DFT results

| Formula | Symmetry | Method | Volume of the unit cell (Z = 2) [Å³] |
|---|---|---|---|
| Fe4Sc3Ge4 | Immm, #71 | DFT-r2SCAN | 349.8 |